Calculated properties

We ran r2SCAN on NbCuGe (P4/nmm, no. 129) and found that its interband ε2 at 3 eV is 16 and its interband ε2 at 5 eV is 9.4. When KMgZnCl5 (C2/c, no. 15) is calculated with r2SCAN+rVV10 shifted to the HSE06 gap, the long-wavelength limit of the optical refractive index n∞ is 1.68, the ε∞ is 2.82, the refractive index at 589 nm is 1.70, the Δn(λ → ∞) is 0.020, the refractive-index anisotropy at 589 nm is 0.022 and the Abbe number Vd is 47.